WC predicts that monoclinic VPt2TeSe5 (space group Cm) has a DOS within ~0.2 eV of EF of 0.336 states/eV per atom, a spin polarisation near the Fermi level of 10.87 % and a highest spin magnetic moment among all atomic sites of 1.069 μ_B.
HSE06 predicts that the (20-1) surface plane of monoclinic SrCaO4 (space group C2/m) (outermost layer O, subsurface Sr, from the bulk band edges) has a conduction band minimum below the vacuum level of 0.51 eV.
r2SCAN gives cubic InAuMg (space group F-43m) a crystal density of 8.33 g/cm^3, a formation energy ΔEcp relative to the most competing phases of -37 meV per atom, an atomization energy per atom of 2.97 eV per atom and a DOS(EF) of 0.38 per eV per atom.
r2SCAN+U gives the (01-15) surface plane of rhombohedral CoLa2Ba2Te2O12 (space group R-3) (outermost layer O (out of TeO3), subsurface LaO2, Ba, O, TeO2 (out of TeO3), Co, TeO3, O, Ba, LaO2, LaO2, Ba, O, TeO3 and Co) an out-of-plane displacement of outer oxygen atoms (positive away from the slab centre) of -0.83 angstrom.
r2SCAN with HSE06 band edges predicts that Co on Cu's site in BaCu4S3 (space group Cmcm) (site 8f at 0 0.5 0.13) (remark: The perfect crystal gains by a distortion that a defect or a carrier set off in another calculation, so it is probably unstable at 0 K, and these numbers are for the undistorted form) has a number of unpaired spins in charge state +1 of 3 and a number of unpaired spins in charge state 0 of 2.
r2SCAN+rVV10 and r2SCAN predicts that Mg4TeSe2S (space group P-4m2) has a frequency of the most intense Raman mode of 326 cm^-1, a Raman peak area percent (strongest line) of 39, a Raman efficiency of the strongest peak of 51 ×10⁻⁹ per cm per sr, a total Raman scattering efficiency of 130 ×10⁻⁹ per cm per sr and an orientationally averaged clamped-ion permittivity of 4.38.
r2SCAN predicts that hexagonal AlCoLa3S7 (space group P6_3) has an E_hull of 7 meV per atom, an atomization energy per atom of 5.34 eV per atom and a crystal density of 4.41 g/cm^3.
r2SCAN gives tetragonal AlMn6Si (space group P4/mmm) an imaginary part of the interband dielectric function at 3 eV of 17 and an imaginary part of the interband dielectric function at 5 eV of 9.3.
r2SCAN gives monoclinic CsAsOF4 (space group P2_1/c) a wavenumber of the most intense infrared band of 611 cm^-1, an integrated molar absorption coefficient of the strongest IR band of 257 km/mol, a sum of infrared (IR) band intensities of 1608 km/mol and a maximum polar-mode LO frequency ωLO of 733 cm^-1.
HSE06 + SOC predicts that the AlSb0.875As0.125/CdSe interface, (110) orientation, at the in-plane lattice constant of GaAs0.25Sb0.75 (remark: this method failed a lab check: barrier for electrons) has a conduction band offset Ec(CdSe) − Ec(AlAs0.125Sb0.875) of -1.050 eV.
r2SCAN predicts that tetragonal Nb2N3 (space group P-4m2) has a crystal density of 7.36 g/cm^3, a formation energy ΔEcp relative to the most competing phases of 26 meV per atom, an atomization energy per atom of 6.56 eV per atom and a DOS(EF) of 0.23 per eV per atom.
r2SCAN predicts that orthorhombic In4Pd2MgBa (space group Amm2) has a principal EFG component Vzz at the Ba site of -4.92 ×10²¹ V/m², an EFG asymmetry parameter η at the Ba site of 0.68, a Ba quadrupolar coupling constant CQ (absolute value) of 28.1 MHz, a highest-frequency Ba NQR line of 15.1 MHz, a principal EFG component Vzz at the Mg site of -1.44 ×10²¹ V/m² and an EFG asymmetry parameter η at the Mg site of 0.65.
PBEsol+D3(BJ)-ATM gives cubic SnPd2Cu (space group Fm-3m) (on the lattice of HfPd2Sn) a lowest zone-center optical phonon frequency (negative if imaginary) of 79.52 cm^-1.
r2SCAN gives Sc4SiSe3 (space group I4/mmm) (+2% uniaxial strain along [100], other dimensions held) a lowest zone-center optical phonon frequency (negative if imaginary) of 99.45 cm^-1.
OFR2 predicts that monoclinic SnGe2Se6 (space group C2/c) has a calculated Eg of 1.31 eV.
r2SCAN + SOC gives holes in tetragonal BaSi2P2 (space group P4_2mc) (remark: The undoped crystal's own electrons and holes change the coefficient by 10 μV/K or more up to 10¹⁸ per cm³ at 900 K, and the second set's often at heavier doping and lower temperature too. Those values hang on the gap, and on giving electrons and holes the same relaxation time. r2SCAN usually makes a gap too narrow. HSE06 gives these bands a gap of 1.33 eV) a highest power factor normalised by the relaxation time at 600 K with a Seebeck coefficient of magnitude no less than 100 microvolts per K of 6.0 ×10¹⁰ W/(m K² s) and a highest power factor normalised by the relaxation time at 900 K with a Seebeck coefficient of magnitude no less than 100 microvolts per K of 11 ×10¹⁰ W/(m K² s).
LDA predicts that tetragonal GaCd2CuTe4 (space group I-4) has an average volume per atom of 29.4 A^3/atom.
r2SCAN predicts that cubic RhAgRb2F6 (space group Fm-3m) has a K/G of 3.11, a longitudinal sound velocity vL of 4.02 km/s, a transverse elastic wave velocity vt of 1.91 km/s, an average sound velocity of 2.15 km/s, a Debye temp. of 252 K and a minimum lattice contribution to the thermal conductivity of 0.68 W/mK.
HSE06 gives monoclinic MgCu2SiO4 (space group C2/m) a calculated direct band gap of 3.116 eV, a Voigt–Reuss–Hill shear modulus of 73.65 GPa, an isotropic Young's modulus in the Voigt–Reuss–Hill (VRH) scheme of 191.4 GPa, a Poisson's ratio from the Hill-averaged bulk and shear moduli of 0.299, a polycrystalline longitudinal sound velocity of 7.199 km/s and an isotropic aggregate VS of 3.853 km/s.
r2SCAN predicts that orthorhombic PdRuNb14 (space group Cmmm) has a Nb–Ru nearest-neighbor distance of 2.74 angstrom, a shortest Nb–Nb distance of 2.77 angstrom and a Nb–Pd nearest-neighbor distance of 2.79 angstrom.
r2SCAN+rVV10 predicts that tetragonal BiZrSr (space group P4/nmm) has a Zr–Bi nearest-neighbor distance of 3.14 angstrom and a Sr–Bi nearest-neighbor distance of 3.32 angstrom.
PBEsol gives Sc2MoGa5 (space group I4mm) an average volume per atom of 16.3 A^3/atom.
r2SCAN+rVV10 predicts that NiPtTe3 (space group R-3m) has an electron occupation of the 3d subshell per nickel atom of 8.9, a band center ε_3d − EF of occupied Ni states of -1.98 eV, an electron occupation of the 5d subshell per platinum atom of 8.7, a band center ε_5d − EF of occupied Pt states of -4.46 eV, an electron occupation of the 5s subshell per tellurium atom of 1.9 and a band center ε_5s − EF of occupied Te states of -12.03 eV.
r2SCAN predicts that orthorhombic Ru6WSc5 (space group Cmmm) has an E_f of -0.56 eV per atom.